{"formula": "trigonal CdPbSSe", "sg": "P3m1", "xc": "LDA", "remark": "doubtful", "m_e* [mₑ]": 0.20}
{"formula": "orthorhombic AuSmBaTe3", "sg": "Cmcm", "xc": "r²SCAN+rVV10", "m_e* [mₑ]": 0.69}
{"formula": "Na3BiCl6", "sg": "C2", "xc": "r²SCAN+rVV10", "m_e* [mₑ]": 1.80}
{"formula": "RbAcSe2", "sg": "R-3m", "xc": "r²SCAN+rVV10", "m_e* [mₑ]": 0.56}
{"formula": "monoclinic CdSe6Br2", "sg": "C2/m", "xc": "r²SCAN+rVV10", "m_e* [mₑ]": 0.64}
{"formula": "orthorhombic YLaO3", "sg": "Imma", "xc": "r²SCAN", "m_e* [mₑ]": 0.99}
{"formula": "rhombohedral ZnPbTe2", "sg": "R3m", "case": "(0001)-plane biaxial strain: -2%", "xc": "SG4", "m_e* [mₑ]": 0.34}
{"formula": "tetragonal AlB4N5", "sg": "I-4", "xc": "BEEF-vdW", "m_e* [mₑ]": 0.43}
{"formula": "trigonal Ag2LuYTe4", "sg": "P-3m1", "case": "superlattice period 1 + 1", "xc": "r²SCAN", "m_e* [mₑ]": 0.55}
{"formula": "orthorhombic Ag3SbSe4", "sg": "Pmn2_1", "xc": "r²SCAN+rVV10", "m_e* [mₑ]": 0.15}
{"formula": "BaBrI", "sg": "P-62m", "xc": "GGA-PBEsol", "m_e* [mₑ]": 0.56}
{"formula": "MgAgAs-type PtTiGe", "case": "under uniaxial strain of +0.75% in the [110] direction", "xc": "LDA", "remark": "doubtful", "m_e* [mₑ]": 0.51}